Calculated properties

Task: estimate the DFT-PBEsol result for NaInO2 in R3m.
Answer: volume of the conventional unit cell (hexagonal axes, Z = 3) 152.3 Å³

Task: estimate the DFT-r2SCAN result for KLaNbMoO6 in C2/c.
Answer: volume of the conventional unit cell (Z = 4) 519.2 Å³ and volume per atom 12.98 Å³

Q: What does PET-OMat-S+D3(BJ) (machine-learned potential) give for HgZn2Cd2STe4 in C2?
A: The volume of the conventional unit cell is 596.8 Å³, the number of formula units Z is 2 and the volume per atom is 29.84 Å³.

Q: What does DFT-r2SCAN give for Sr5O4 in I4/m?
A: The volume of the conventional unit cell is 362.9 Å³, the number of formula units Z is 2 and the volume per atom is 20.16 Å³.

Task: estimate the DFT-r2SCAN result for BaHfF6 in R-3.
Answer: volume of the conventional unit cell (hexagonal axes, Z = 3) 355.9 Å³

Task: estimate the SevenNet-0 (machine-learned potential) result for Mg3InO in Pm-3m.
Answer: volume of the conventional unit cell (Z = 1) 83.71 Å³

Q: What does DFT-PBEsol give for Sr2TiSnO6 in P4/mmm?
A: The volume of the conventional unit cell is 126.1 Å³, the number of formula units Z is 1 and the volume per atom is 12.61 Å³.

Task: estimate the DFT-r2SCAN result for Mg4SbAsN in Cmcm.
Answer: volume of the conventional unit cell (28 atoms) 505.3 Å³ and volume per atom 18.05 Å³

Q: What does DFT-r2SCAN give for Ti2GeO2 in Immm?
A: The volume of the conventional unit cell is 374.7 Å³ and the number of formula units Z is 6.

Task: estimate the r²SCANh result for NiSO4 in Cmcm.
Answer: volume of the conventional unit cell 254.2 Å³ and number of formula units Z 4

Q: What does PET-OMAD-S+D3(BJ) (machine-learned potential) give for HfO2 in Pca2_1?
A: The volume of the conventional unit cell (Z = 4) is 129.1 Å³.

Task: estimate the DFT-r2SCAN result for ordered Sn0.125Si0.1875Ge0.6875 in Pm.
Answer: volume of the conventional unit cell 378.6 Å³ and number of atoms in the cell 16

Task: estimate the rigid-ion Morse (force field) result for ordered Sr0.5Ca1.5SnO4 in Pm.
Answer: volume of the conventional unit cell 190.8 Å³ and number of atoms in the cell 14

Task: estimate the DFT-r2SCAN result for LaScGa2 in Fm-3m.
Answer: volume of the conventional unit cell 365.6 Å³, number of formula units Z 4 and volume per atom 22.85 Å³

Q: What does DFT-r2SCAN give for Ba2BiZnO6 in Fm-3m?
A: The volume of the conventional unit cell is 574.4 Å³ and the number of formula units Z is 4.

Q: What does DFT-r2SCAN give for MgGe2O5 in Pnma?
A: The volume of the conventional unit cell is 380.5 Å³ and the number of atoms in the cell is 32.